crystal	symmetry	theory	result
CrSc2Tl3Se6	C2/m	r2SCAN+rVV10	net spin moment 0.00 μB per atom
potassium tetrahydridozincate (K2ZnH4)	Pnma	r²SCAN	theoretical density 2.16 g/cm^3; ΔE vs. competing phases -51 meV/atom; cohesive energy 2.11 eV per atom